CsRbTe [P4/nmm, no. 129], -3% biaxial strain in the (001) plane by PBEsol+D3(BJ)-ATM (remark: without LO-TO splitting) → highest zone-center phonon 97 cm-1
Ba₃SrMg₂Si₄O₁₄ [Cm, no. 8], at 600 K by DFT-r2SCAN → lattice thermal conductivity (a) 2.0 W/(m K), lattice thermal conductivity (b) 2.0 W/(m K), lattice thermal conductivity (c) 1.2 W/(m K)
Sc2TiB6 [P6/mmm] by DFT-HSE06 (remark: doubtful: it includes the strain energy of another functional's geometry) → formation energy -0.97 eV/atom
Sm₃(BO₃)S₃ [P1̄, no. 2], at 600 K by DFT-r2SCAN → lattice thermal conductivity within one 100 nm grain (a) 1.6 W/(m K), lattice thermal conductivity within one 100 nm grain (b) 1.1 W/(m K), lattice thermal conductivity within one 100 nm grain (c) 1.3 W/(m K)
Zr2Sn2S7Se [Pm], sheet, 2 layers by r2SCAN+rVV10 → cleavage energy 0.29 J/m2
Ga₈As₃Sb₅ [Amm2, no. 38] by r2SCAN+D3(BJ) → computed widest gap near the Fermi level 0.412 eV, computed gap between filled and empty levels 0.412 eV
C₁₀H₁₇NO₃S [P1̄, no. 2] by r2SCAN+rVV10 → electrons per atom (filled shells, N 2p) 4.0, band centre from the valence band top (filled shells, N 2p) -6.98 eV, electrons per atom (filled shells, S 3p) 1.4, band centre from the valence band top (filled shells, S 3p) -6.05 eV
Mg₅Pd₁₀Si₁₆ [F4̄3m, no. 216], conduction-band electrons by HSE06+SOC → highest power factor over relaxation time (300 K) 25 ×10¹⁰ W/(m K² s), highest power factor over relaxation time (600 K) 20 ×10¹⁰ W/(m K² s), highest power factor over relaxation time (900 K) 13 ×10¹⁰ W/(m K² s)
KInSb₄(001) slab [Pnma, no. 62] by DFT-r2SCAN → surface energy 0.38 J/m2
ZnMg2 [I4/mcm] by DFT-r2SCAN (remark: without LO-TO splitting) → highest zone-center phonon 255 cm-1
Al₂Po₃ [Imm2, no. 44] by r2SCAN+rVV10 shifted to the HSE06 gap → refractive index at 589 nm (along a) 3.24, refractive index at 589 nm (along b) 3.62, refractive index at 589 nm (along c) 3.73
CrTeSe₄ [C2/m, no. 12] by r2SCAN+rVV10 → nearest neighbours (Cr–Se) 2.53 Å, nearest neighbours (Te–Se) 2.70 Å
C₁₆H₂₂O₈ [P1̄, no. 2], at 1 GPa by HSE06+D3(BJ) (remark: doubtful) → electron effective mass 8.73 m_e
YZnAsS [R3̄m, no. 166] by DFT-r2SCAN → nearest neighbours (Zn–As) 2.56 Å, nearest neighbours (Y–S) 2.63 Å
CsCl-type HfCo by DFT-r2SCAN → bulk modulus 152 GPa
CuSc₂SeS₃ [R3̄m, no. 166] by DFT-r2SCAN → field gradient Vzz (S) 4.13 ×10²¹ V/m², field gradient's asymmetry (S) 0.22, quadrupole coupling size (S) 6.93 MHz, highest NQR line (S) 3.49 MHz